With DFT (r2SCAN), we obtain for ZrTaAu (space group P4/nmm, #129) a formation enthalpy of -0.34 eV per atom.
Calculations on LaRhIrSnP (space group P4/nmm) with DFT (r2SCAN) yield a formation enthalpy of -0.95 eV per atom.
With hybrid DFT (HSE06), we obtain for YWN3 (space group Cmcm, #63) a formation enthalpy of -1.02 eV per atom.
With DFT (r2SCAN), we obtain for Mg2RuH4 (space group Cmcm, #63) a formation enthalpy of -0.40 eV per atom.
With optB88-vdW, we obtain for CaCd2Zn2S5 (space group R3m) (remark: doubtful: it includes the strain energy of another functional's geometry) a formation enthalpy of -1.04 eV per atom.
With TM, we obtain for Heusler MgNi2In a formation enthalpy of -0.20 eV per atom.
Calculations on Mo3Al4B2 (space group P2/c, #13) with DFT (r2SCAN) yield a formation enthalpy of -0.38 eV per atom.
With DFT (r2SCAN), we obtain for SrPdCuAs2 (space group P4/nmm, #129) a formation enthalpy of -0.70 eV per atom.